Simulation summary

| formula | symmetry | theory | direct optical absorption onset E_onset at 1 μm⁻¹ [eV] | theoretical optical absorption onset relative to E_g [eV] | direct optical absorption onset E_onset at 10 μm⁻¹ [eV] | α_dir(589 nm) [per μm] | photovoltaic efficiency limit of a 0.5 μm film from direct optical transitions [%] |
|---|---|---|---|---|---|---|---|
| SrMoF5 | C2/c | r2SCAN+U shifted to the HSE06 gap | 4.51 | 0.43 | 7.31 | 0.00 | 0.0 |